First-principles data

ferroelectric orthorhombic zirconium(IV) oxide, substitutional boron on the oxygen site (B_O), 4a site at (0.23, 0.96, 0.75) by hybrid DFT (HSE06) => transition level (3+/+) above E_v 3.94 eV, transition level (3+/+) below E_c 1.57 eV
Nb-Rh-Zn compound NbRh2Zn (Pmmn) by DFT (r2SCAN) => number of electrons in occupied 4d states per Nb atom 4.2, E_F-referenced center of mass of the occupied Nb 4d partial DOS -3.07 eV, number of electrons in occupied 4d states per Rh atom 8.4, E_F-referenced center of mass of the occupied Rh 4d partial DOS -2.97 eV, number of electrons in occupied 3d states per Zn atom 9.9, E_F-referenced center of mass of the occupied Zn 3d partial DOS -7.42 eV